First-principles data

DFT (LDA) run on barium gallate (BaGa2O4) in C2 finished: energy of formation = -2.53 eV/atom
DFT-r2SCAN run on MgTaPd6 in P4/mmm finished: energy of formation = -0.55 eV/atom
DFT-r2SCAN run on TiCu3Si3 in Cmcm finished: energy of formation = -0.16 eV/atom
DFT-r2SCAN run on CaMg5Au2 in Immm finished: energy of formation = -0.44 eV/atom